Calculated properties

| compound | space group | method | result |
|---|---|---|---|
| hexagonal SnFe<sub>3</sub> | - | r2SCAN | calculated E<sub>gap</sub> 0.00 eV |
| tetragonal PbGaBeAu<sub>2</sub> | P4/nmm, No. 129 | PET-MAD, harmonic, on a structure that the potential relaxed and DFT didn't | minimum optical mode frequency at Γ from a machine-learning force field (MLFF, imaginary modes negative) 29 cm⁻¹; highest Γ-point phonon frequency without LO-TO splitting (machine-learning potential) 379 cm⁻¹; MLIP-predicted frequency of the softest cell-doubling mode (negative for an unstable mode) -9 cm⁻¹; wavenumber of the largest imaginary mode from a machine-learned force field (written as negative, 0 if absent) -9 cm⁻¹; highest phonon frequency from a machine-learned interatomic potential 385 cm⁻¹ |